Computed values

Calculations on chalcopyrite cadmium germanium arsenide (temperature: 600 K) with r²SCAN+rVV10 yield a lattice contribution to the thermal conductivity parallel to a of 2.9 W m⁻¹ K⁻¹, a phonon thermal conductivity along b of 2.9 W m⁻¹ K⁻¹ and a c-axis lattice thermal conductivity of 3.1 W m⁻¹ K⁻¹.
With DFT (r2SCAN), we obtain for Mg8B5N10I [Imma] (at 300 K) a lattice thermal conductivity of 8.4 W m⁻¹ K⁻¹, a lattice thermal conductivity κ_pure of isotopically pure material of 8.6 W m⁻¹ K⁻¹, a κ_lat (grain size 100 nm) of 5.5 W m⁻¹ K⁻¹, a lattice thermal diffusivity of 4.5 mm²/s, a volumetric heat capacity at constant volume of 1.87 MJ/(m³ K) and a heat-capacity-weighted mean anharmonic linewidth relative to frequency (%) of 0.78.
With r²SCAN+rVV10, we obtain for In₄Se₃S₂ [C2/m] (temperature: 300 K) (remark: metallic, and in good metals electrons carry most of the heat; the lattice part leaves out scattering by electrons, so may be too high) a lattice thermal conductivity of 1.5 W m⁻¹ K⁻¹, a lattice thermal conductivity κ_pure of isotopically pure material of 1.5 W m⁻¹ K⁻¹, a κ_lat (grain size 100 nm) of 1.2 W m⁻¹ K⁻¹, a lattice thermal diffusivity of 0.92 mm²/s, a volumetric heat capacity at constant volume of 1.63 MJ/(m³ K) and a heat-capacity-weighted mean anharmonic linewidth relative to frequency (%) of 3.0.
Calculations on NiIrTeO₆ [P3̄1c] (temperature: 300 K) with r²SCAN+U yield a lattice contribution to the thermal conductivity parallel to a of 11 W m⁻¹ K⁻¹, a phonon thermal conductivity along b of 11 W m⁻¹ K⁻¹ and a c-axis lattice thermal conductivity of 6.8 W m⁻¹ K⁻¹.
With r²SCAN+U, we obtain for TiV₂O₄ [Fd3̄m] (temperature: 600 K) a lattice thermal conductivity of 13 W m⁻¹ K⁻¹, a lattice thermal conductivity κ_pure of isotopically pure material of 13 W m⁻¹ K⁻¹, a κ_lat (grain size 100 nm) of 8.6 W m⁻¹ K⁻¹, a lattice thermal diffusivity of 3.7 mm²/s, a volumetric heat capacity at constant volume of 3.47 MJ/(m³ K) and a heat-capacity-weighted mean anharmonic linewidth relative to frequency (%) of 1.7.
With DFT (r2SCAN), we obtain for MgRh₂IrO₆ [R3] (temperature: 300 K) a lattice thermal conductivity of 22 W m⁻¹ K⁻¹, a lattice thermal conductivity κ_pure of isotopically pure material of 22 W m⁻¹ K⁻¹, a κ_lat (grain size 100 nm) of 11 W m⁻¹ K⁻¹, a lattice thermal diffusivity of 7.6 mm²/s, a volumetric heat capacity at constant volume of 2.87 MJ/(m³ K) and a heat-capacity-weighted mean anharmonic linewidth relative to frequency (%) of 0.69.
Calculations on Ca₄VF₁₀ [C2/m] (temperature: 300 K) with r²SCAN+U yield a lattice thermal conductivity of 4.0 W m⁻¹ K⁻¹, a lattice thermal conductivity κ_pure of isotopically pure material of 4.0 W m⁻¹ K⁻¹, a κ_lat (grain size 100 nm) of 3.5 W m⁻¹ K⁻¹, a lattice thermal diffusivity of 1.4 mm²/s, a volumetric heat capacity at constant volume of 2.77 MJ/(m³ K) and a heat-capacity-weighted mean anharmonic linewidth relative to frequency (%) of 5.8.
With DFT (r2SCAN), we obtain for KNaNdTaO₅ [P4/nmm] (temperature: 300 K) a lattice contribution to the thermal conductivity parallel to a of 3.1 W m⁻¹ K⁻¹, a phonon thermal conductivity along b of 3.1 W m⁻¹ K⁻¹ and a c-axis lattice thermal conductivity of 2.0 W m⁻¹ K⁻¹.